Calculated properties

InAl2As2P in P3m1
functional: DFT-HSE06
computed band gap: 1.65 eV

Hf2Ta2CN2 in Imm2
functional: DFT-HSE06
computed band gap: 0.00 eV